{"compound": "amorphous Co52Fe36B12", "method": "r2SCAN", "remark": "a learned potential made the glass; this method failed its lab check", "lattice component of the thermal conductivity at 300 K [W m⁻¹ K⁻¹]": 0.97}
{"compound": "a-Co70P17C7B6", "method": "r2SCAN", "remark": "a learned potential made the glass; this method failed its lab check", "lattice component of the thermal conductivity at 300 K [W m⁻¹ K⁻¹]": 0.84}